Computed values

Compound	Space group	System	Theory	Remark	Result
TaCo$_2$Cu	I4/mmm	-	r2SCAN meta-GGA	-	absolute local spin moment on Co including SOC 1.36 μB
Rb2PbBr4	Pbam	-	r2SCAN shifted to the HSE06 gap + spin-orbit coupling	-	direct optical absorption onset E$_{onset}$ at 1 μm⁻¹ 3.49 eV; calculated onset energy in excess of the band gap E$_g$ 0.34 eV; direct optical absorption onset E$_{onset}$ at 10 μm⁻¹ 3.85 eV; α$_{dir}$(589 nm) 0.00 per μm; ideal solar cell efficiency η (thickness L = 0.5 μm, direct absorption) 1.1 %
K$_3$Ag$_2$CdCl$_9$	P$\bar{3}$m1	-	r2SCAN+rVV10	-	reflectance at 450 nm 1 %; reflectance at 550 nm 1 %; reflectance at 633 nm 18 %; reflectance at 650 nm 29 %
NiPd6Zn	P4/mmm	-	r2SCAN meta-GGA	-	net magnetization 0.22 T
Zr3PdNiCuAl3	P-6	-0.75% biaxial strain in the (11-20) plane	HSE06 hybrid DFT	-	volume per atom 16.5 Å3/atom
Ti$_4$CrGe$_3$	I4/mcm	-	r2SCAN meta-GGA	-	formation energy -0.63 eV/atom
C$_{12}$H$_{19}$NO$_4$	P2$_1$	-	r2SCAN+rVV10 shifted to the HSE06 gap	-	n(589 nm) at 35° from c 1.59; real part of the refractive index for E ∥ b at 589 nm 1.72; RI at 589 nm (vibration direction 47° from a) 1.74
Rb2SrSb4O12	R-3	-	r2SCAN+rVV10	-	net spin moment 0.00 μB/atom
Gd$_8$CrTe$_{13}$Cl	Cmc2$_1$	-	r2SCAN+rVV10	-	V$_{zz}$(Cr) -1.92 ×10²¹ V/m²; asymmetry parameter of the electric field gradient at Cr 0.16; magnitude of e²qQ/h at the Cr site 6.98 MHz; highest Cr NQR frequency 3.50 MHz; V$_{zz}$(Cl) 3.27 ×10²¹ V/m²; asymmetry parameter of the electric field gradient at Cl 0.88
Au$_8$Al	C2/m	-	DFT (PBEsol)	-	lattice parameter along the a axis 9.613 Å; lattice constant b 8.791 Å; unit-cell parameter c 3.896 Å
Hf$_2$Te	P$\bar{3}$m1	-	r2SCAN+D4	-	formation energy -0.41 eV/atom
Sc6NiPd5	Immm	-	r2SCAN meta-GGA	-	unscreened intraband plasma energy 6.15 eV; minimum unscreened plasma energy over polarizations 5.94 eV; lowest plasmon energy 10.97 eV; −Re(ε)/Im(ε) at a wavelength of 633 nm 0.54; solar-weighted absorptance of an optically thick sample 38 %; VLT (10 nm film) 52 %
ScAuGe	P6$_3$mc	-	HSE06 + spin-orbit coupling	-	Seebeck coefficient S (undoped, DOS scattering, 300 K) 113 μV K⁻¹; Seebeck coefficient S (undoped, DOS scattering, 600 K) 67 μV K⁻¹; Seebeck coefficient S (undoped, DOS scattering, 900 K) 48 μV K⁻¹
Pb$_5$Sn$_2$Se$_7$	Immm	ordering with Immm symmetry, 43% of pairs unlike	BLYP	doubtful: it includes the strain energy of another functional's geometry	formation energy -0.58 eV/atom
Zn$_3$In$_2$F$_8$	C2/m	for T = 300 K	r2SCAN+rVV10	-	phonon frequency at which cumulative κ$_{lat}$ reaches 50% of the total 28 1/cm; phonon frequency at which cumulative κ$_{lat}$ reaches 90% of the total 147 1/cm
La$_2$ScInO	P4/mmm	-	r2SCAN meta-GGA	-	mean La Bader volume 25.1 Å³; mean Sc Bader volume 16.6 Å³; mean In Bader volume 39.1 Å³; mean O Bader volume 13.0 Å³